First-principles data

crystal & space group & theory & result \\
\hline
O16 Sn7 Ti1 & C2, monoclinic & SevenNet-0 (machine-learned potential) & volume of the conventional unit cell 582.9 Å³; number of atoms in the cell 48 \\
O7 Si2 Sr1 Ti1 & Cmcm, orthorhombic & r2SCAN+rVV10 & cell volume 541.6 Å³; number of formula units Z 4 \\
Be1 Te4 Zn3 & I$\bar{4}$2m, tetragonal & HSE06 & cell volume V 434.9 Å³; number of formula units Z 2; volume per atom 27.18 Å³ \\
As3 Cu1 Hf1 Ti1 & Pmm2, orthorhombic & PET-OMat-S (machine-learned potential) & volume of the conventional unit cell 103.9 Å³; number of atoms in the cell 6 \\
Ga1 Ir4 Si3 Zr2 & P$\bar{4}$m2, tetragonal & r²SCAN & cell volume V (Z = 1) 159.7 Å³ \\
C17 Si15 & Pm, monoclinic & r²SCAN & volume of the conventional unit cell 321.0 Å³; number of formula units Z 1 \\
Pb3O4 & P42/mbc & r²SCAN & unit cell volume (Z = 4) 526.7 Å³ \\
As2 O7 Si1 & P6$_{3}$/m, hexagonal & HSE06 & unit cell volume 258.2 Å³; number of atoms in the cell 20; volume per atom 12.91 Å³ \\